{"formula": "Co6PtNi", "sg": "C2/m", "case": "-1.2% uniaxial strain along [100]", "xc": "DFT-PBEsol", "DOS near EF (about ±0.2 eV) [states/eV per atom]": 1.035, "spin polarization near the Fermi level [%]": -68.55, "maximum local spin moment [μ_B]": 1.735, "total energy per atom referenced to zero strain [meV atom⁻¹]": 1.209, "uniaxial stress (+ tensile, − compressive) [GPa]": -3.211}
{"formula": "HfMo3C4", "sg": "No. 65", "case": "constrained to the HfTa3C4 lattice", "xc": "DFT-HSE06", "DOS near EF (about ±0.2 eV) [states/eV per atom]": 0.456}
{"formula": "La2AgZn3", "sg": "No. 8", "xc": "DFT-r2SCAN", "DOS near EF (about ±0.2 eV) [states/eV per atom]": 0.799, "direction-averaged ωp [eV]": 3.482, "orientationally averaged ρλ figure of merit [10⁻¹⁶ Ω m²]": 15.51}
{"formula": "CrP", "sg": "Cmcm", "xc": "DFT-HSE06", "DOS near EF (about ±0.2 eV) [states/eV per atom]": 0.574, "avg. Fermi velocity vF [10⁵ m/s]": 3.507}
{"formula": "TaTiWMo", "sg": "No. 216", "xc": "MS2", "DOS near EF (about ±0.2 eV) [states/eV per atom]": 1.167, "avg. Fermi velocity vF [10⁵ m/s]": 5.216}
{"formula": "BaMg2LaCo", "sg": "No. 123", "xc": "DFT-r2SCAN", "DOS near EF (about ±0.2 eV) [states/eV per atom]": 0.642}
{"formula": "RuIr4Co3", "sg": "No. 123", "xc": "r2SCAN+SOC", "DOS near EF (about ±0.2 eV) [states/eV per atom]": 1.112, "maximum local spin moment [μ_B]": 1.958, "magnitude of the largest atomic orbital magnetic moment [μ_B]": 0.078}
{"formula": "FeV2TeS5", "sg": "No. 8", "case": "constrained to the FeNb2TeS5 lattice", "xc": "DFT (LDA)", "DOS near EF (about ±0.2 eV) [states/eV per atom]": 0.649, "spin polarization near the Fermi level [%]": -64.85, "maximum local spin moment [μ_B]": 2.301}
{"formula": "LaHgPb", "sg": "P63mc", "case": "on the lattice of EuHgPb", "xc": "HISS", "DOS near EF (about ±0.2 eV) [states/eV per atom]": 0.743}
{"formula": "NiCu4Ag4", "sg": "No. 139", "xc": "SOGGA11", "DOS near EF (about ±0.2 eV) [states/eV per atom]": 0.359}
{"formula": "Y2NiAl4Ge2", "sg": "No. 139", "case": "-3.6% (110) biaxial strain", "xc": "DFT-PBEsol", "DOS near EF (about ±0.2 eV) [states/eV per atom]": 0.337, "total energy per atom referenced to zero strain [meV atom⁻¹]": 37.16, "average in-plane stress (tensile positive) [GPa]": -9.735}
{"formula": "NbRuCoPt", "sg": "No. 47", "case": "biaxially strained by +3% in the (001) plane, cell otherwise fixed", "xc": "SCAN", "DOS near EF (about ±0.2 eV) [states/eV per atom]": 0.635, "avg. Fermi velocity vF [10⁵ m/s]": 3.798}
{"formula": "ZrHf2SSe5", "sg": "P3m1", "case": "on the lattice of ZrPt2SSe5", "xc": "DFT-PBEsol", "DOS near EF (about ±0.2 eV) [states/eV per atom]": 0.137}
{"formula": "HfNi2P2", "sg": "No. 164", "xc": "DFT-r2SCAN", "remark": "doubtful: the average over energy may be far from the value at the Fermi level itself, and can even change the other way", "DOS near EF (about ±0.2 eV) [states/eV per atom]": 0.725}
{"formula": "Ru2IrSi3", "sg": "P4/mmm", "case": "(110) surface, 4.2 Å film", "xc": "HSEsol", "remark": "doubtful", "DOS near EF (about ±0.2 eV) [states/eV per atom]": 0.369}
{"formula": "Ti4AuZnC2", "sg": "P-6m2", "case": "(11-20) surface, 4.5 Å film", "xc": "DFT-HSE06", "DOS near EF (about ±0.2 eV) [states/eV per atom]": 0.458}